DFT results

* BaAu2P4 (Fddd, No. 70), N-on-P substitution, in the growth that favours it most: r2SCAN with HSE06 band edges formation energy with Fermi level at valence band top (charge +1) 1.91 eV, formation energy with Fermi level at valence band top (charge 0) 1.60 eV
* Cd2(SO4)(OH)2 (C2/c), In on Cd's site, in the growth that favours it most: r2SCAN with HSE06 band edges (remark: further charges may be stable) formation energy with Fermi level at valence band top (charge +1) -2.49 eV, formation energy with Fermi level at valence band top (charge -1) 6.12 eV